Calculated properties

triclinic C10H22MgN4O16P4 (P-1), P = 4 GPa / rVV10 / longest O bond length in the first coordination shell 1.781 Å / volumetric strain -10.70 %